First-principles data

According to r2SCAN, Ga5U3 (space group Cmcm) has a sizes of spin moments (with spin-orbit coupling, U) of 2.26 μB.
According to r2SCAN+U, Bi3MoO7 (space group C2) has a sizes of spin moments (with spin-orbit coupling, Mo) of 0.48 μB.